Calculated properties

Na3Ga(HPO4)(PO4)(OH) (space group C2/m) was studied in r2SCAN, where its energy above hull equals 0.0 meV/atom, its cohesive energy equals 4.70 eV/atom and its density equals 3.00 g/cm³.
Ag2HfF7 (space group C2/c) was studied in r2SCAN, where its energy above hull equals 18 meV/atom, its cohesive energy equals 4.50 eV/atom, its density equals 7.35 g/cm³ and its formation energy with spin-orbit coupling equals -2.669 eV/atom.
triclinic Ba2Cu2Te4O11Br2 (space group P-1) was studied in r2SCAN, where its energy above hull equals 0.0 meV/atom, its cohesive energy equals 4.13 eV/atom, its density equals 5.52 g/cm³ and its formation energy with spin-orbit coupling equals -1.508 eV/atom.
Within r2SCAN+rVV10, tetragonal Ca4PbPo5 (space group I4/mmm) is found to have an energy above hull of 8 meV/atom, a cohesive energy of 3.78 eV/atom, a density of 6.73 g/cm³ and a formation energy with spin-orbit coupling of -1.245 eV/atom.
Within r2SCAN, beta-Cs2I4O11 is found to have an energy above hull of 0.0 meV/atom, a cohesive energy of 2.93 eV/atom, a density of 4.77 g/cm³ and a formation energy with spin-orbit coupling of -0.699 eV/atom.
monoclinic Bi2W3O10(TeO3)2 (space group C2/c) was studied in r2SCAN, where its energy above hull equals 0.0 meV/atom, its cohesive energy equals 5.23 eV/atom, its density equals 7.68 g/cm³ and its formation energy with spin-orbit coupling equals -1.758 eV/atom.
stibiocolumbite (NbSbO4) was studied in r2SCAN, where its energy above hull equals 0.0 meV/atom, its cohesive energy equals 5.69 eV/atom, its density equals 5.66 g/cm³ and its formation energy with spin-orbit coupling equals -2.296 eV/atom. Measurements on it find a density of 5.728 g/cm³ (stibiocolumbite, calculated from X-ray cell).
orthorhombic C10H10AgBF4N4S (space group P2_12_12) was studied in r2SCAN+rVV10, where its energy above hull equals 227 meV/atom, its cohesive energy equals 4.89 eV/atom and its density equals 2.15 g/cm³.